Computed values

formula; symmetry; case; method; E_f [eV]
Cs2TaOCl5; I4mm; neutral Cs interstitial, 36-atom cell, from the pure elements; r²SCAN; -0.98